Simulation summary

With r²SCAN, of the electrons alone, at long wavelengths, we obtain for RbNaHfF₆ (space group Pna2₁) a refractive index of 1.400 and a birefringence of 0.013. Calculations on ZnThN₂ (space group R-3m) (temperature: 300) with r²SCAN yield a share of the heat-carrying phonons' scattering that is by four-phonon collisions at 300 K by the Boltzmann equation in r2SCAN of 8 % and a free path beyond which half of the heat is carried at 300 K by the Boltzmann equation in r2SCAN of 153.7 nm. With r²SCAN+rVV10, we obtain for LiMnGeF7 (space group P3) (remark: the magnetic order is undecided) a largest atomic moment of 4.24 μB, a magnetisation of 0.18 T and a lead of parallel spins over the best other order of -15.7 meV per magnetic atom. Calculations on B20 AuBe with r²SCAN, for the best-conducting or the mean polarisation (remark: above a zero of ε1 at 0.79 eV that is too damped to count) yield an energy of the lowest plasmon for the best-conducting or the mean polarisation of 15.60 eV.